Simulation summary

CuI(11-20) (P6_3mc) with a Ca2V2O7(101) (P-1) overlayer was studied in r2SCAN+rVV10 with HSE06 band edges, where its valence offset (film less substrate) equals -2.64 eV and its conduction offset (film less substrate) equals -0.73 eV. Y2ScAlC (P4/mmm) was studied in r2SCAN, where its interband ε2 (3 eV) equals 13 and its interband ε2 (5 eV) equals 6.1. I6PbTc (#12) was studied in r2SCAN+rVV10, where its mean spins with what they induce (Tc) equals 3 μB. a (100)-oriented Nb8Ni surface (#139) (4.8 Å thin film) was studied in PBEsol, where its surface energy equals 2.74 J/m². Within r2SCAN, F6PdRu (#148) is found to have a bulk modulus of 37 GPa. Within r2SCAN+D3(BJ), BrCl2Y (#1) is found to have a lowest optical phonon at the zone centre (negative if imaginary) of 45.35 cm⁻¹. Within r2SCAN, Ga2RhRu (#225) is found to have an elastic constant (C11) of 366 GPa, an elastic constant (C12) of 150 GPa and an elastic constant (C44) of 107 GPa. Within r2SCAN, Cu6MnPd (#187) is found to have a site moments (Mn) of 3.99 μB. Within r2SCAN, BaZn2GaGe (I4mm) is found to have a shear modulus of 38.8 GPa, a Young's modulus of 94.9 GPa, a Poisson ratio of 0.22, a density of 6.29 g/cm³, a hydrostatic bulk modulus of 56.9 GPa and a universal anisotropy index of 0.41. Cu3Si4O10(OH)2 (P-1) (scheme: MBD-FI, parts: layers) was studied in HSE06+MBD-FI (on r2SCAN+U+rVV10's structures), where its exfoliation energy in HSE06+MBD-FI equals 9.8 meV/Å². Within r2SCAN, Th2S3 (Pnma) is found to have a shear modulus of 47.9 GPa, a Young's modulus of 124 GPa, a Poisson ratio of 0.29, a density of 7.92 g/cm³, a hydrostatic bulk modulus of 96.6 GPa and a universal anisotropy index of 0.67. In the lab, it shows a density of 7.87 g/cm³ (given as specific gravity). Al3IrY10 (#194) was studied in r2SCAN, where its volume equals 27.7 Å³ per atom. AlCu2GaS2Se2 (#5) was studied in r2SCAN (remark: signs depend on the cell's orientation), where its piezoelectric stress coefficient (e34) equals -0.06 C/m² and its piezoelectric stress coefficient (e36) equals 0.04 C/m². stannite Ag2S4SnZn was studied in r2SCAN, where its band gap's slope at 300 K (by thermal expansion) equals 0.00 meV/K, its band gap's zero point shift (by thermal expansion) equals -7 meV and its band gap's shift at 300 K (by thermal expansion) equals -4 meV. amorphous Fe59B32Co9 was studied in r2SCAN (remark: a learned potential made the glass), where its density equals 7.20 g/cm³. B vacancy in Ca2SiB2O7 (P-421m) was studied in HSE06 (remark: further charges may be stable), where its transition level above valence band (-1/-2) equals 3.45 eV, its transition level below conduction band (-1/-2) equals 4.28 eV, its transition level above valence band (-2/-3) equals 4.12 eV and its transition level below conduction band (-2/-3) equals 3.61 eV. Within r2SCAN, CGe (#156) is found to have a mean electron effective mass of 0.45 electron masses. AsBi2In4P (#82) (-0.75% (001) biaxial strain) was studied in r2SCAN, where its lowest optical phonon at the zone centre (negative if imaginary) equals 34.05 cm⁻¹. Within r2SCAN, In3Sc4Ti (#139) is found to have a volume of 22.1 Å³ per atom. Re deposited on 3C-SiC(110) was studied in r2SCAN with HSE06 band edges (remark: this method failed its lab check), where its electron barrier equals 0.48 eV and its hole barrier equals 1.74 eV. When Re on SiC (6H) is measured, the Schottky barrier for electrons is 0.8 eV (single crystal, (0001) face, 298 K, n-type, Si-face, XPS). Within r2SCAN, Ir4Pt2Rh3 (#12) is found to have a mean Bader charge (Rh) of 0.15 e, a mean Bader charge (Ir) of 0.00 e and a mean Bader charge (Pt) of -0.22 e. Within r2SCAN, BaO6Ti2Zn (#15) is found to have a volume of 15.4 Å³ per atom. Within r2SCAN, Mn6Ge2P (P-62m) (spins ferromagnetic) (remark: doubtful: it relaxed to a cell whose proportions differ from the given one's by over 8%) is found to have a density of states within about 0.2 eV of the Fermi level of 0.268 states/eV per atom, a spin polarisation near the Fermi level of -29.54 % and a largest spin moment on one atom of 3.356 μB. Within PBEsol, GeO4Sr2 (#64) (using the Sr2SnO4 cell parameters) is found to have a shear modulus (Hill average) of 46.66 GPa, a Young's modulus (Hill average) of 107.2 GPa, a Poisson's ratio (Hill average) of 0.149, a longitudinal speed of sound in a polycrystal of 4.761 km/s, a transverse speed of sound in a polycrystal of 3.059 km/s and an elastic Debye temperature of 407.0 K. CuAuS2F2 (P2/m) (1 + 1 superlattice) was studied in SCAN+rVV10, where its calculated band gap equals 0.00 eV. τ-boride B6Co21V2 was studied in r2SCAN, where its rms displacement along one axis at 0 K (V) equals 0.041 Å, its rms displacement along one axis at 0 K (Co) equals 0.038 Å and its rms displacement along one axis at 0 K (B) equals 0.057 Å. Ba2Rb3S6U (#12) was studied in r2SCAN+rVV10, where its mean Bader basin volume (Rb) equals 29.5 Å³, its mean Bader basin volume (Ba) equals 27.7 Å³, its mean Bader basin volume (U) equals 18.8 Å³ and its mean Bader basin volume (S) equals 36.0 Å³. Al2Pt3RhY2 (#156) was studied in PBEsol+DMFT, where its largest lasting moment of a d shell in the paramagnet equals 0.034 μB, its largest instantaneous moment of a d shell equals 1.128 μB and its mass enhancement of the quasiparticles equals 1.013. Within r2SCAN, a (132)-oriented Cu2O3Sn surface (#44) (terminated by O (out of SnO2) over Cu) is found to have a work function of 5.73 eV. O6SbSr2Zn (#87) was studied in r2SCAN, where its electrons per atom (filled shells, O 2p) equals 5.2 and its band centre from the Fermi level (filled shells, O 2p) equals -1.87 eV. Within r2SCAN with HSE06 band edges, O vacancy in BaMgO2 (Cmcm) (site 4a at 0 0 0) (remark: further charges may be stable) is found to have an emission width at 300 K (hole capture at charge +1) of 0.60 eV. A Ca_In center in InP (at the allowed chemical potentials that minimize its formation energy) was studied in r2SCAN+rVV10 with HSE06 band edges, where its formation energy with Fermi level at valence band top (charge +1) equals 3.09 eV, its formation energy with Fermi level at valence band top (charge 0) equals 2.36 eV and its formation energy with Fermi level at valence band top (charge -1) equals 2.45 eV.